First-principles data

| compound | space group | functional | result |
|---|---|---|---|
| ReW₂O₉ | #164 | DFT (LDA) | unit-cell volume 161.6 Å³; number of formula units Z 1; volume per atom 13.47 Å³ |
| InGaNAs | P3m1 | DFT-PBEsol | unit cell volume (Z = 1) 75.22 Å³; volume per atom 18.80 Å³ |
| ordered K₀.₅Na₀.₅CaBr₃ | #146 | DFT-PBEsol | unit-cell volume (hexagonal axes) 971.3 Å³; number of atoms in the cell 30; volume per atom 32.38 Å³ |
| Li3SbO4 | I4/mmm | DFT (r2SCAN) | volume of the conventional unit cell 145.1 Å³; number of formula units Z 2 |
| La2CF | R-3m | DFT (LDA) | volume of the unit cell (hexagonal axes, 12 atoms) 219.8 Å³ |
| zinc-blende cobaltous oxide | #216 | DFT (r2SCAN) | unit-cell volume (Z = 4) 91.20 Å³; volume per atom 11.40 Å³ |
| RuIrCu₄Al₆ | #10 | SevenNet-0 (machine-learned potential) | unit-cell volume (12 atoms) 171.0 Å³; volume per atom 14.25 Å³ |
| YThN₂ | #166 | DFT (r2SCAN) | cell volume V (hexagonal axes, Z = 3) 192.4 Å³ |
| Li₃CeSb₂ | #164 | DFT-PBEsol | volume of the conventional unit cell 129.1 Å³; number of formula units Z 1 |
| BaCaCo2O5 | P4mm | r2SCAN+U | unit cell volume (9 atoms) 112.0 Å³; volume per atom 12.44 Å³ |
| Sr₃Au₄Al₄ | #217 | DFT (r2SCAN) | cell volume (22 atoms) 515.7 Å³; volume per atom 23.44 Å³ |
| IrPdGe4 | P4/mmm | MACE-MPA-0 (machine-learned potential) | cell volume V 108.6 Å³; number of atoms in the cell 6; volume per atom 18.10 Å³ |